DFT results

formula & space group & case & experiment & theory & result \\
\hline
Cd4 S3 Se2 Zn1 & R3m, #160 & - & - & r²SCAN & lowest Γ-point phonon frequency excluding acoustic modes (imaginary reported as negative) 25.91 cm-1 \\
Cu2 Na2 O4 Zr1 & C2/m, #12 & - & - & PBEsol & lowest Γ-point phonon frequency excluding acoustic modes (imaginary reported as negative) 65.91 cm-1 \\
Mg5CdS2Se2Te2 & P1 & - & - & PET-OMAD-S (machine-learned potential) & lowest Γ-point phonon frequency excluding acoustic modes (imaginary reported as negative) 40.42 cm-1 \\
Cd1 H6 Ru1 Sr1 & R3m, #160 & - & - & AM05 & lowest Γ-point phonon frequency excluding acoustic modes (imaginary reported as negative) 93.51 cm-1 \\
ordered Hf0.5Zr0.5S2 & P2/m, #10 & -3% [010] uniaxial strain, lateral dimensions fixed & - & HSE06+D3 & lowest Γ-point phonon frequency excluding acoustic modes (imaginary reported as negative) 16.09 cm-1 \\
KO3Br & P21/m & on the lattice of KO3Cl & unstrained KO3Br (trigonal, R3m): refractive index 1.678 (at 589 nm, in the basal plane) & PBEsol & lowest Γ-point phonon frequency excluding acoustic modes (imaginary reported as negative) 45.95 cm-1; average high-frequency dielectric constant 2.709; n_avg (long-wavelength limit, mean over directions) 1.646 \\
Co1 Fe1 Rh1 Si1 & F-43m, #216 & uniaxial [001] strain of -1% & - & MACE-MPA-0 (machine-learned potential) & lowest Γ-point phonon frequency excluding acoustic modes (imaginary reported as negative) 184.7 cm-1 \\
Co3 Cu1 Ta2 & R-3m, #166 & [0001]–[1-100] shear strain: +4.5% & - & CHGNet 0.3.0 (machine-learned potential) & lowest Γ-point phonon frequency excluding acoustic modes (imaginary reported as negative) -77.92 cm-1 \\
ordered BeBr1.5I0.5 & Cm, #8 & at the lattice parameters of Be2Cl3I & - & PET-MAD-S 1.6+D3(BJ) (machine-learned potential) & lowest Γ-point phonon frequency excluding acoustic modes (imaginary reported as negative) 59.31 cm-1 \\
Ta1 W3 & Ama2, #40 & - & - & PBEsol & lowest Γ-point phonon frequency excluding acoustic modes (imaginary reported as negative) 104.0 cm-1; dimensionless electron–phonon coupling λel-ph 0.498; electronic mean free path at T = 300 K 4.693 nm \\
H6 Rb2 Sn1 & P-3m1, #164 & at the lattice parameters of K2SnH6 & - & MACE-MPA-0 (machine-learned potential) & lowest Γ-point phonon frequency excluding acoustic modes (imaginary reported as negative) 73.78 cm-1 \\
Ag2 K1 Na1 Te2 & P-3m1, #164 & - & - & PBEsol & lowest Γ-point phonon frequency excluding acoustic modes (imaginary reported as negative) 29.57 cm-1 \\